r²SCAN+rVV10 run on Bi2InS4Cl (space group #12), (001) face, top layer a half layer of Cl, then S, from the bulk band edges finished: surface ionisation energy = 7.13 eV
DFT-r2SCAN run on CaBi4O9 (space group P2/c), at 300 K finished: cubic-to-harmonic force ratio in percent at classical thermal displacements = 16, 4ph percentage of the scattering rate of heat-carrying modes = 10, Wigner coherence term as a percentage of total κL = 29
r²SCAN with HSE06 band edges run on FeAsS (space group P21/c), Fe vacancy, in the growth that favours it most (remark: further charges may be stable) finished: formation energy at the VBM for charge state -4 = 8.31 eV
DFT-r2SCAN run on ErScZr2Ru4 (space group P4/mmm) finished: crystallographic density Dx = 9.53 g/cc, E_hull (compound itself excluded from the hull) = 4 meV per atom, electronic density of states at the Fermi level N(EF) = 0.36 per eV per atom